DFT results

TcSe3O4 in Pm was studied in r2SCAN+rVV10, where its DOS effective mass md* of the conduction band equals 2.3 mₑ, its CB effective density of states at room temperature equals 8.6e+19 per cm³, its energy of the next conduction band above the lowest one equals 2.25 eV, its mh* equals 1.4 mₑ, its valence-band density-of-states effective mass equals 2.4 mₑ and its effective DOS Nv (T = 300 K) equals 9.2e+19 per cm³.

rhombohedral CuInF6 (copper indium fluoride) in R-3 was studied in r²SCAN, where its DOS effective mass md* of the conduction band equals 20 mₑ, its CB effective density of states at room temperature equals 2.3e+21 per cm³, its energy offset of the next same-spin conduction band equals 0.03 eV, its mh* equals 27 mₑ, its valence-band density-of-states effective mass equals 28 mₑ and its effective DOS Nv (T = 300 K) equals 3.8e+21 per cm³.

rhombohedral RaHf(BO3)2 in R-3c was studied in r²SCAN, where its DOS effective mass md* of the conduction band equals 1.2 mₑ, its CB effective density of states at room temperature equals 3.2e+19 per cm³, its energy of the next conduction band above the lowest one equals 0.00 eV, its mh* equals 2.0 mₑ, its valence-band density-of-states effective mass equals 2.3 mₑ and its effective DOS Nv (T = 300 K) equals 8.9e+19 per cm³.

Within r²SCAN, trigonal BaTaAsO6 in P312 is found to have a DOS effective mass md* of the conduction band of 0.78 mₑ, a CB effective density of states at room temperature of 1.7e+19 per cm³, an energy of the next conduction band above the lowest one of 2.29 eV, a mh* of 2.2 mₑ, a valence-band density-of-states effective mass of 2.0 mₑ and an effective DOS Nv (T = 300 K) of 7.1e+19 per cm³.

trigonal Fr2NaCoH6 (francium sodium cobalt hydride) in P-3m1 was studied in r²SCAN, where its DOS effective mass md* of the conduction band equals 0.81 mₑ, its CB effective density of states at room temperature equals 1.8e+19 per cm³, its energy of the next conduction band above the lowest one equals 0.80 eV, its mh* equals 38 mₑ, its valence-band density-of-states effective mass equals 40 mₑ and its effective DOS Nv (T = 300 K) equals 6.5e+21 per cm³.

Within r²SCAN, orthorhombic RbLiGd2S4 (rubidium lithium gadolinium sulfide) in Cmcm is found to have a DOS effective mass md* of the conduction band of 0.90 mₑ, a CB effective density of states at room temperature of 2.1e+19 per cm³, an energy offset of the next same-spin conduction band of 0.00 eV, a mh* of 1.6 mₑ, a valence-band density-of-states effective mass of 3.5 mₑ and an effective DOS Nv (T = 300 K) of 1.7e+20 per cm³.

Within r2SCAN+rVV10, triclinic KGaSe3 (potassium gallium selenide) in P1 is found to have a DOS effective mass md* of the conduction band of 1.9 mₑ, a CB effective density of states at room temperature of 6.3e+19 per cm³, an energy of the next conduction band above the lowest one of 0.33 eV, a mh* of 2.1 mₑ, a valence-band density-of-states effective mass of 3.0 mₑ and an effective DOS Nv (T = 300 K) of 1.3e+20 per cm³.

monoclinic Zn2MnTa2O8 (zinc manganese tantalum oxide) in C2/c was studied in r2SCAN+U, where its DOS effective mass md* of the conduction band equals 8.2 mₑ, its CB effective density of states at room temperature equals 5.9e+20 per cm³, its energy offset of the next same-spin conduction band equals 0.01 eV, its mh* equals 15 mₑ, its valence-band density-of-states effective mass equals 11 mₑ and its effective DOS Nv (T = 300 K) equals 9.1e+20 per cm³.

C14H12O2 in P-1 was studied in r2SCAN+rVV10, where its DOS effective mass md* of the conduction band equals 4.8 mₑ, its CB effective density of states at room temperature equals 2.6e+20 per cm³, its energy of the next conduction band above the lowest one equals 0.02 eV, its mh* equals 8.2 mₑ, its valence-band density-of-states effective mass equals 6.9 mₑ and its effective DOS Nv (T = 300 K) equals 4.6e+20 per cm³.

monoclinic Na2Mn2Se3 (sodium manganese selenide) in C2/c was studied in r²SCAN, where its DOS effective mass md* of the conduction band equals 1.2 mₑ, its CB effective density of states at room temperature equals 3.1e+19 per cm³, its energy offset of the next same-spin conduction band equals 0.01 eV, its mh* equals 2.9 mₑ, its valence-band density-of-states effective mass equals 3.7 mₑ and its effective DOS Nv (T = 300 K) equals 1.8e+20 per cm³.

Within r²SCAN, NaCd(BF4)F2 in C2 is found to have a DOS effective mass md* of the conduction band of 0.67 mₑ, a CB effective density of states at room temperature of 1.4e+19 per cm³, an energy of the next conduction band above the lowest one of 4.10 eV, a mh* of 3.1 mₑ, a valence-band density-of-states effective mass of 5.5 mₑ and an effective DOS Nv (T = 300 K) of 3.3e+20 per cm³.

Within r2SCAN+rVV10, monoclinic C11H12O4 in Cc is found to have a DOS effective mass md* of the conduction band of 8.6 mₑ, a CB effective density of states at room temperature of 6.3e+20 per cm³, an energy of the next conduction band above the lowest one of 0.01 eV, a mh* of 18 mₑ, a valence-band density-of-states effective mass of 9.3 mₑ and an effective DOS Nv (T = 300 K) of 7.1e+20 per cm³.

orthorhombic KNaP3 (potassium sodium phosphide) in Fmmm was studied in r²SCAN, where its DOS effective mass md* of the conduction band equals 0.52 mₑ, its CB effective density of states at room temperature equals 9.4e+18 per cm³, its energy of the next conduction band above the lowest one equals 0.30 eV, its mh* equals 0.60 mₑ, its valence-band density-of-states effective mass equals 0.98 mₑ and its effective DOS Nv (T = 300 K) equals 2.4e+19 per cm³.

Within r2SCAN+rVV10, hexagonal CsTbS2 (cesium terbium sulfide) in P6_3/mmc is found to have a DOS effective mass md* of the conduction band of 1.2 mₑ, a CB effective density of states at room temperature of 3.2e+19 per cm³, an energy of the next conduction band above the lowest one of 0.32 eV, a mh* of 1.3 mₑ, a valence-band density-of-states effective mass of 3.7 mₑ and an effective DOS Nv (T = 300 K) of 1.8e+20 per cm³.

AgPb4O4Cl in P4/n was studied in r2SCAN+rVV10, where its DOS effective mass md* of the conduction band equals 1.6 mₑ, its CB effective density of states at room temperature equals 5e+19 per cm³, its energy of the next conduction band above the lowest one equals 0.00 eV, its mh* equals 0.87 mₑ, its valence-band density-of-states effective mass equals 1.2 mₑ and its effective DOS Nv (T = 300 K) equals 3.2e+19 per cm³.

Within r2SCAN+rVV10, trigonal PbCd2Cl6 (lead cadmium chloride) in P-31m is found to have a DOS effective mass md* of the conduction band of 2.9 mₑ, a CB effective density of states at room temperature of 1.2e+20 per cm³, an energy of the next conduction band above the lowest one of 0.00 eV, a mh* of 1.2 mₑ, a valence-band density-of-states effective mass of 2.0 mₑ and an effective DOS Nv (T = 300 K) of 7.2e+19 per cm³.